Simulation summary

According to r2SCAN meta-GGA, WMn2B4 (Immm) has a net moment of 0.60 μB/atom.
According to r2SCAN meta-GGA, P4Ru6U (P-6m2) has a computed band gap of 0.00 eV.
According to r2SCAN meta-GGA, monoclinic AgPbSbS<sub>3</sub> (P2<sub>1</sub>/c, no. 14) has a quadrupole coupling size (Sb) of 217 MHz and a highest NQR line (Sb) of 63.1 MHz.
At the r2SCAN meta-GGA level, hexagonal PrP<sub>3</sub>O<sub>9</sub>·3H<sub>2</sub>O (P-6, no. 174) shows an electronic permittivity of 2.52, an ionic permittivity of 3.63, a refractive index of 1.59, a birefringence of 0.050, a reflectance below the gap of 0.052 and an electronic polarisability of 19.0 Å³ per formula unit.
At the rVV10 level, trigonal AsSeCl (P3m1, no. 156) (-1.5% (0001) biaxial strain) shows a computed smallest direct gap of 1.082 eV.
According to r2SCAN meta-GGA, Ho2UN4 (Pbam) has an electron mass (along c) of 2.3 m_e, an electron mass (along a) of 2.5 m_e and an electron mass (along b) of 9.3 m_e.
At the r2SCAN+rVV10 with HSE06 band edges level, the 2D heterostructure HfSSe/Mo<sub>0.75</sub>W<sub>0.25</sub>Se<sub>2</sub> shows an electron barrier from the lower sheet into the upper of -1.00 eV.
According to r2SCAN meta-GGA, Ca2MgRh2 (Immm) has a shear modulus of 29.6 GPa, a Young's modulus of 77.5 GPa, a Poisson ratio of 0.31, a density of 4.84 g/cm³, a hydrostatic bulk modulus of 66.5 GPa and a universal anisotropy index of 0.39.
At the r2SCAN+rVV10 with HSE06 band edges level, interstitial H in BaGe2As2 (P42mc) (in the growth that favours it most) shows a formation energy with Fermi level at valence band top (charge +1) of 1.17 eV and a formation energy with Fermi level at valence band top (charge -1) of 2.00 eV.
At the r2SCAN meta-GGA level, tetragonal Y<sub>2</sub>FeIrSi<sub>2</sub> (P-4m2, no. 115) shows a bulk modulus of 107 GPa.
According to r2SCAN+rVV10, P21 HfZrO4(10-2) [ferroelectric hafnia (210)] on Pnna BiTaO4(010) has a work of separation of 1.42 J/m², a shortest distance across of 2.05 Å and an interface dipole of 1.34 eV.
According to r2SCAN+U, orthorhombic BaLa<sub>2</sub>CoO<sub>5</sub> (Immm, no. 71) has a shear modulus of 49.9 GPa, a Young's modulus of 132 GPa, a Poisson ratio of 0.32, a density of 6.55 g/cm³, a hydrostatic bulk modulus of 120 GPa and a universal anisotropy index of 0.94.
According to r2SCAN+rVV10 with HSE06 band edges, monolayer ZrSe2 on NbC(100) (remark: this method failed a lab check: a barrier's change between two contacts, against spectra) has an electron barrier of 0.222 eV and a hole barrier of 0.820 eV.
At the r2SCAN meta-GGA level, orthorhombic CrAu<sub>6</sub>Al<sub>2</sub> (Fmmm, no. 69) shows a computed band gap of 0.00 eV.
According to r2SCAN meta-GGA, tetragonal hafnium diantimonide (P4/nmm, no. 129) has an absorption of a small sphere in water (400 to 700 nm) of 10 μm²/μm³ and an absorption of a small sphere in water (700 to 1350 nm) of 3.9 μm²/μm³.
According to r2SCAN+rVV10, rhombohedral ordered Cs<sub>0.125</sub>Rb<sub>0.5</sub>K<sub>0.375</sub>I (R-3m, no. 166) has an isochoric specific heat at 298 K of 0.246 J/(g K).